Simulation summary

CaFeO12P3Ti [R3c] | r²SCAN+U | net magnetic moment μ: 0.0 Bohr magnetons per atom
Mn5Si2O10 [P21/c] | r²SCAN+U | ΔE to next VB (same spin): 0.00 eV
monostrontium ruthenate (SrRuO3) [C2/m], temp. 600 K | r2SCAN meta-GGA | percentage ratio of third-order to harmonic forces under classical thermal sampling: 20 | percentage of the inverse lifetime of heat-carrying phonons due to four-phonon collisions: 9 | coherence contribution to lattice thermal conductivity in percent: 7
non-crystalline Si–C–N–O (39 at.% Si, 41 at.% C, 13 at.% N and 7 at.% O, mass density 2.547 g cm⁻³) | r²SCAN+rVV10 (remark: a learned potential made the glass; this method failed its lab check; its conductivities tend to be low) | harmonic (Allen-Feldman) thermal conductivity at 600 K: 1.29 W m⁻¹ K⁻¹
BeCN2 [I-42d], interstitial Cu | HSE06 hybrid DFT | (2+/1+) defect level above the top of the valence band: 1.41 eV | (2+/1+) defect level below the bottom of the conduction band: 4.40 eV
Ca2Ga3Rh4Sn [P-4m2] | r2SCAN meta-GGA | DOS at EF with SOC: 0.47 per eV per atom
BBa2GaPt6 [R-3m] | r2SCAN meta-GGA | unscreened Drude plasma frequency ħω_p: 3.34 eV | lowest of the three principal unscreened plasma energies: 1.96 eV | lowest-energy plasmon: 12.31 eV | opaque-surface solar absorptance α_sol: 45 % | T_vis of a 10 nm film: 26 % | width of the hyperbolic region: 0.00 eV
monoclinic HfO2 [P21/c], Br on O's site, site 4e at 0.43 0.17 0.66 | HSE06 hybrid DFT | zero-phonon line for hole capture in charge state 0: 5.18 eV | relaxation energy for hole capture in charge state 0: 0.84 eV | mean energy of the phonons coupled to hole capture by a centre of charge 0: 64 meV | lower bound on the HR factor for hole capture at charge 0: 13.2 | classical hole capture barrier (q = 0): 5.61 eV | emission peak energy for radiative hole capture in charge state 0: 4.34 eV
C3CsN3Ru [Fm-3m] | DD-r²SCANH with spin-orbit coupling | DD-r2SCANH minimum direct gap minus fundamental gap: 0.06 eV
ordered SrGa0.5Al0.5 [R3m] | r2SCAN meta-GGA | mean formation energy of a set of vacancies: 1.76 eV
Nb4AlC2 [Cmcm] | r2SCAN meta-GGA | ε′(633 nm): 3.8 | dielectric loss factor ε″ at 633 nm wavelength: 22
AgGeSnTe3 [P21/m] | r²SCAN+rVV10 | mean atomic volume: 28 Å^3/atom
BrFeHO [C2/m] | r²SCAN+U+rVV10 | bromine 4p occupation number per atom: 5.6 | centre of gravity of the occupied Br 4p states with respect to the top of the valence band: -2.45 eV
topaz-type Al2F2GeO4, temp. 300 K | r2SCAN meta-GGA | percentage ratio of third-order to harmonic forces under classical thermal sampling: 13 | percentage of the inverse lifetime of heat-carrying phonons due to four-phonon collisions: 2 | coherence contribution to lattice thermal conductivity in percent: 3
AgAl5Ga [P4/mmm] | r2SCAN meta-GGA | mean Ag Bader volume: 27.3 Å³ | mean Ga Bader volume: 20.1 Å³ | mean Al Bader volume: 15.0 Å³
ordered LaGa2.5Al1.5 [Ibam] | r2SCAN meta-GGA | absorption cross section per particle volume (C_abs/V) for a small sphere immersed in water, 400 to 700 nm: 11 μm²/μm³ | absorption cross section per particle volume (C_abs/V) for a small sphere immersed in water, 700 to 1350 nm: 3.4 μm²/μm³
K2NaInSb2 [Cmce], Ga substituting for In, 1 in 4 | HSE06 hybrid DFT | computed max. energy gap near EF: 1.200 eV | computed electronic gap between occupied and empty levels: 1.200 eV
Ca2N4SrW [Pmn21], temp. 300 K | r2SCAN meta-GGA | lattice heat conductivity: 6.8 W m⁻¹ K⁻¹ | κL (isotopically pure): 6.9 W m⁻¹ K⁻¹ | lattice thermal conductivity including grain-boundary scattering (100 nm grains): 4.2 W m⁻¹ K⁻¹ | lattice thermal diffusivity (D_lat): 3.7 mm²/s | constant-volume heat capacity: 1.84 MJ/(m³ K) | heat-capacity-weighted anharmonic phonon linewidth as a percentage of frequency: 1.8
BiLa5Se4 [I4/m] | LAK | density of states within about 0.2 eV of the Fermi energy: 0.528 states/eV per atom
BCuIr2 [Cmcm] | r2SCAN meta-GGA | lightness in the CIE L*a*b* color space: 77 | redness (a*): 0.00 | yellowness (b*): 0.00 | chroma (C*ab): 0.00
GaO3Sc [P63cm] | r2SCAN meta-GGA | ν of the strongest IR band: 335 cm^-1 | band strength A of the most intense IR absorption: 1146 km/mol | summed IR intensity ΣI_IR: 4207 km/mol | maximum polar-mode LO frequency ωLO: 734 cm^-1
MoNb2Ni [P4/mmm] | PBEsol+SOC | density of states within about 0.2 eV of the Fermi energy: 1.003 states/eV per atom
CoF7NiSc [P21/c] | r²SCAN+U | maximum local moment m_max: 2.65 Bohr magnetons | spontaneous magnetization: 0.00 T | energy by which FM order is favored over the best competing order: -15 meV per magnetic atom
dilithium metasilicate (Li2SiO3) [Cmc21], temp. 600 K | r2SCAN meta-GGA | κL along a in a single 100 nm grain: 4.1 W m⁻¹ K⁻¹ | κL along b in a single 100 nm grain: 4.8 W m⁻¹ K⁻¹ | phonon thermal conductivity in the c direction inside one 100 nm grain: 6.2 W m⁻¹ K⁻¹
GaMgMn2 [I4/mmm] | r2SCAN meta-GGA | K0: 71 GPa
SiPN3 [P21] | r2SCAN meta-GGA | computed min. direct gap: 5.02 eV
Cl8LiTi3 [Cm] | r²SCAN+U+rVV10 | hole mass along the a-axis: 2.8 m_e | effective mass of holes in the b direction: 5.6 m_e
HgIn2PbCl4 [C2/m], (010) surface, 10.8 Å film | GAM | surface electron affinity χ: 3.2 eV
CGe2NZr4 [P-3m1] | r2SCAN meta-GGA | electric field gradient Vzz at N: -0.15 ×10²¹ V/m² | EFG asymmetry parameter η at the N site: 0.00 | unsigned quadrupole coupling constant (QCC) of N: 0.074 MHz | highest nuclear quadrupole resonance frequency of nitrogen: 0.056 MHz
CCa4N4 [Pnma], Cu interstitial defect | r²SCAN with HSE06 band edges (remark: further charges may be stable) | (3+/2+) defect level above the top of the valence band: 0.05 eV | (3+/2+) defect level below the bottom of the conduction band: 2.74 eV | (2+/1+) defect level above the top of the valence band: 0.28 eV | (2+/1+) defect level below the bottom of the conduction band: 2.51 eV | (1+/1−) defect level above the top of the valence band: 2.01 eV | (1+/1−) defect level below the bottom of the conduction band: 0.77 eV
Pb2Pt3Se2 [Cmcm] | r2SCAN meta-GGA | ε″ (interband, 3 eV): 14 | ε″ (interband, 5 eV): 7.1
half-Heusler hafnium nickel stannide | r²SCAN0 | E_f: -0.7 eV/atom